Within r²SCAN, NiPt5Zn6 (space group P2/m, No. 10) is found to have a nearest neighbours (Ni–Zn) of 2.60 Å and a nearest neighbours (Pt–Zn) of 2.60 Å. Within r2SCAN+rVV10 shifted to the HSE06 gap, C6H9NO7S (space group P-1, No. 2) is found to have an onset of direct absorption at 1 per μm of 4.24 eV, a calculated onset above band gap of 0.01 eV, an onset of direct absorption at 10 per μm of 4.28 eV, a direct absorption at 589 nm of 0.00 per μm and an efficiency of an ideal solar cell 0.5 μm thick by direct absorption of 0.0 %. The (1 0 1) surface of BaCa3Zn2 (space group P4mm, No. 99) (outermost layer Ca, subsurface Ca and BaCa) was studied in r²SCAN, where its work function equals 2.83 eV. Within r²SCAN, Lu(SeO3)Cl (space group Pnma, No. 62) is found to have an energy above hull of 0.0 meV/atom, a cohesive energy of 4.97 eV/atom and a density of 5.26 g/cm³. KMgNiCl6 (space group C2, No. 5) was studied in r2SCAN+U+rVV10, where its energy above hull equals 107 meV/atom and its density equals 2.43 g/cm³. Within HSE, Ba4SrHf5O15 (space group R-3m, No. 166) is found to have a calculated band gap with spin-orbit coupling of 5.13 eV. Within r²SCAN, Cd2Hf7O16 (space group R-3, No. 148) is found to have a formation energy of -3.35 eV per atom. BaCaO2 (space group Pnma, No. 62) was studied in r²SCAN, where its rms displacement along one axis at 298 K (Ba) equals 0.088 Å, its rms displacement along one axis at 298 K (Ca) equals 0.080 Å and its rms displacement along one axis at 298 K (O) equals 0.098 Å. Within rVV10, BClBrI (space group P21/m, No. 11) (at 3 GPa) is found to have a lowest optical phonon at the zone centre (negative if imaginary) of 39.26 cm⁻¹. Within r²SCAN, LaCoSn5 (space group P4/mmm, No. 123) is found to have an elastic constant (C11) of 99.4 GPa, an elastic constant (C12) of 52.3 GPa, an elastic constant (C13) of 39.0 GPa, an elastic constant (C33) of 108 GPa, an elastic constant (C44) of 26.0 GPa and an elastic constant (C66) of 50.0 GPa. Ca2TeF2 (space group P-3m1) was studied in DSH, where its calculated smallest direct gap equals 3.314 eV. Within r²SCAN, Na2Lu2B2TeO10 (space group P21/c, No. 14) is found to have an elastic constant (C46) of 3.9 GPa. Yb2Pd6In13 (space group C2/m, No. 12) was studied in r²SCAN, where its nearest neighbours (Pd–In) equals 2.67 Å and its nearest neighbours (Yb–In) equals 3.23 Å. Within r²SCAN, a neutral Sn vacancy in inverse spinel Mg2SnO4 (space group Imma) (Sn-rich) is found to have a formation energy of 10.94 eV. Within r²SCAN, Ag3Ga2Al (space group Pmmn, No. 59) is found to have a field gradient Vzz (Ga) of -3.77 ×10²¹ V/m², a field gradient's asymmetry (Ga) of 0.25, a quadrupole coupling size (Ga) of 15.6 MHz, a highest NQR line (Ga) of 7.87 MHz, a field gradient Vzz (Al) of -1.54 ×10²¹ V/m² and a field gradient's asymmetry (Al) of 0.33. Within r²SCAN, the (001) surface of Gd3Zn11 (space group Immm) (ending in Gd over 2 Zn) is found to have an outer atoms move out from slab middle (Gd) of -0.11 Å. Zr8C5N3 (space group R-3m) was studied in r²SCAN, where its rms displacement at 298 K (Zr, c) equals 0.051 Å, its rms displacement at 298 K (Zr, perpendicular to c) equals 0.052 Å, its rms displacement at 298 K (C, c) equals 0.060 Å, its rms displacement at 298 K (C, perpendicular to c) equals 0.060 Å, its rms displacement at 298 K (N, c) equals 0.062 Å and its rms displacement at 298 K (N, perpendicular to c) equals 0.063 Å. Within r²SCAN, Li3Sr2IrO6 (space group P-1) is found to have a Curie Weiss temperature of 12 K. Ba2Zn3Si4 (space group C2/m, No. 12) was studied in r²SCAN, where its states at the Fermi level per eV per atom of its element (Ba 5d) equals 0.13, its states at the Fermi level per eV per atom of its element (Zn 3d) equals 0.004 and its states at the Fermi level per eV per atom of its element (Si 3p) equals 0.11. Within r²SCAN, SnGeS2 (space group Pmm2, No. 25) is found to have an electrons per atom (filled shells, Sn 5s) of 1.9, a band centre from the Fermi level (filled shells, Sn 5s) of -6.12 eV, an electrons per atom (filled shells, Sn 5p) of 1.7, an electrons per atom (filled shells, Ge 4s) of 1.9, a band centre from the Fermi level (filled shells, Ge 4s) of -7.61 eV and an electrons per atom (filled shells, Ge 4p) of 1.9. Ba2ScNpS6 (space group P21/c, No. 14) was studied in r2SCAN+rVV10, where its largest spin moment within a sphere equals 2.30 μB and its best other order less best altermagnet equals -4.6 meV per magnetic atom. Within GGA-PBEsol, BaCaAs2 (space group P-6m2, No. 187) is found to have a bulk modulus of 43 GPa. Cu3MnRh4O9 (space group P-6m2, No. 187) was studied in r2SCAN+U, where its calculated least direct gap equals 0.23 eV. Li2Sc2HfS6 (space group C2/m, No. 12) was studied in r²SCAN, where its hole mass (along b) equals 0.53 m_e, its hole mass (along a) equals 0.56 m_e and its hole mass (normal to the ab plane) equals 1.7 m_e.